Simulation summary

Q: What does r2SCAN meta-GGA give for NiPd2In3 [P-3m1]?
A: The lowest zone-center optical phonon frequency (negative if imaginary) is 60.94 1/cm.

Q: What does HSE06 hybrid DFT give for stannite Cu2CdSiTe4 [I-42m] (-1% uniaxial strain along [100])?
A: The lowest zone-center optical phonon frequency (negative if imaginary) is 44.77 1/cm.

Task: estimate the HSE06 hybrid DFT result for Cr3Si-type Nb<sub>3</sub>Rh (+1.5% biaxial strain in the (001) plane).
Answer: lowest zone-center optical phonon frequency (negative if imaginary) 103.1 1/cm

Q: What does r2SCAN+D3(BJ)-ATM give for Zn<sub>2</sub>Al<sub>3</sub>InO<sub>8</sub> [R-3m, rhombohedral]?
A: The lowest zone-center optical phonon frequency (negative if imaginary) is 140.6 1/cm, the relative permittivity ε<sub>r</sub> (electronic contribution, averaged over directions) is 3.479, the polarization-averaged long-wavelength refractive index is 1.865 and the Δn (n<sub>e</sub> − n<sub>o</sub>) is 0.079.

Q: What does MEAM (force field) give for Co<sub>3</sub>Pt [I4/mmm, tetragonal]?
A: The lowest zone-center optical phonon frequency (negative if imaginary) is 103.6 1/cm.

Q: What does SevenNet-0 (machine-learned potential) give for NaCuHgHfSSe<sub>3</sub> [P1, triclinic]?
A: The lowest zone-center optical phonon frequency (negative if imaginary) is 25.76 1/cm.

Q: What does DFT (PBEsol) give for Ti<sub>2</sub>Pt<sub>2</sub>NiCuAl<sub>2</sub> [P-4m2, tetragonal] (at 5 GPa)?
A: The lowest zone-center optical phonon frequency (negative if imaginary) is 24.97 1/cm.

Q: What does DFT (PBEsol) give for Mg<sub>2</sub>Cd<sub>3</sub>SSe<sub>4</sub> [Imm2, orthorhombic]?
A: The lowest zone-center optical phonon frequency (negative if imaginary) is 35.13 1/cm.

Task: estimate the SevenNet-l3i5 (machine-learned potential) result for CaRuPb<sub>2</sub>O<sub>6</sub> [R-3, rhombohedral].
Answer: lowest zone-center optical phonon frequency (negative if imaginary) 59.84 1/cm

Q: What does r2SCAN meta-GGA give for AgAuAl<sub>2</sub>O<sub>4</sub> [P-6m2, hexagonal] (+3% uniaxial strain along [0001])?
A: The lowest zone-center optical phonon frequency (negative if imaginary) is 57.77 1/cm, the lattice thermal conductivity (κ<sub>xx</sub> + κ<sub>yy</sub> + κ<sub>zz</sub>)/3 at 300 K is 30.03 W/m·K, the in-plane (⊥ c) lattice thermal conductivity at 300 K is 35.47 W/m·K, the lattice thermal conductivity parallel to c (300 K) is 19.13 W/m·K and the lattice thermal conductivity (κ<sub>xx</sub> + κ<sub>yy</sub> + κ<sub>zz</sub>)/3 at 300 K with one isotope per element is 30.23 W/m·K.

Q: What does DFT (PBEsol) give for BiSbIn<sub>2</sub>O<sub>6</sub> [Pmn2<sub>1</sub>, orthorhombic]?
A: The lowest zone-center optical phonon frequency (negative if imaginary) is 66.60 1/cm, the relative permittivity ε<sub>r</sub> (electronic contribution, averaged over directions) is 6.363 and the polarization-averaged long-wavelength refractive index is 2.523.

Task: estimate the DFT (PBEsol) result for AuAlS2 [P2/c] (+1.5% uniaxial strain along [001]).
Answer: lowest zone-center optical phonon frequency (negative if imaginary) 46.99 1/cm